Simulation summary

PBEsol run on InGaY4Sb6 [Cm, no. 8] finished: D(E) averaged from about 0.4 eV below to about 0.4 eV above E_F = 0.220 states/eV per atom
OFR2 run on PdTe4 [P-1], neutral H interstitial, 30-atom cell finished: D(E) averaged from about 0.4 eV below to about 0.4 eV above E_F = 0.516 states/eV per atom
mBEEF run on Ru6Al5Sn [Cmmm, no. 65] finished: D(E) averaged from about 0.4 eV below to about 0.4 eV above E_F = 0.675 states/eV per atom
BLYP run on Sc5Ga3 [C2/m, no. 12], Hf-for-Sc substitution (Hf_Sc) (site 3 of 4), substitution level 1/20 finished: D(E) averaged from about 0.4 eV below to about 0.4 eV above E_F = 0.959 states/eV per atom
r2SCAN+rVV10 run on SrPdRhGe2 [I-4m2, no. 119] finished: D(E) averaged from about 0.4 eV below to about 0.4 eV above E_F = 0.573 states/eV per atom
r2SCAN run on CrIrCo2 [Cmcm, no. 63], Mn-for-Co substitution (Mn_Co), substitution level 1/16 (remark: doubtful) finished: D(E) averaged from about 0.4 eV below to about 0.4 eV above E_F = 0.675 states/eV per atom, degree of spin polarisation around E_F = -53.02 %, net magnetic moment of the simulation cell (spin only) = 8.572 μB, maximum spin magnetic moment on a single atom = 3.329 μB
LDA run on PdSeS [P3m1, no. 156] finished: D(E) averaged from about 0.4 eV below to about 0.4 eV above E_F = 0.374 states/eV per atom
r2SCAN run on MgPb2As2 [C2/m, no. 12] finished: D(E) averaged from about 0.4 eV below to about 0.4 eV above E_F = 0.181 states/eV per atom, highest Gamma-point phonon wavenumber of the calculated cell = 196.4 cm-1
r2SCAN run on PtPd9Ag2 [P4/mmm, no. 123], Mg-for-Ag substitution (Mg_Ag), substitution level 1/4 finished: D(E) averaged from about 0.4 eV below to about 0.4 eV above E_F = 1.205 states/eV per atom
r2SCAN run on Ti6N [P-31m, no. 162], neutral Ti vacancy (V_Ti), supercell size: 28 atoms finished: D(E) averaged from about 0.4 eV below to about 0.4 eV above E_F = 0.915 states/eV per atom
LDA (VWN) run on Ta2MnAu9 [P4/mmm, no. 123] finished: D(E) averaged from about 0.4 eV below to about 0.4 eV above E_F = 1.144 states/eV per atom, degree of spin polarisation around E_F = -16.93 %, maximum spin magnetic moment on a single atom = 4.121 μB
HSE06 run on In4Pb3GeTe4 [Cm] finished: D(E) averaged from about 0.4 eV below to about 0.4 eV above E_F = 0.068 states/eV per atom
HSE03 run on TiCr2Mn [F-43m, no. 216] finished: D(E) averaged from about 0.4 eV below to about 0.4 eV above E_F = 0.672 states/eV per atom
HSEsol run on V4C2PS [P-6m2, no. 187] finished: D(E) averaged from about 0.4 eV below to about 0.4 eV above E_F = 0.416 states/eV per atom
HSE06 run on Ta3Ir6Cu2Au [Immm, no. 71] finished: D(E) averaged from about 0.4 eV below to about 0.4 eV above E_F = 0.342 states/eV per atom, mixing enthalpy with respect to I4/mmm TaIr2Cu and I4/mmm TaIr2Au = 0.595 meV per atom
AM05 run on Pt3Ag [P-6m2, no. 187] finished: D(E) averaged from about 0.4 eV below to about 0.4 eV above E_F = 1.163 states/eV per atom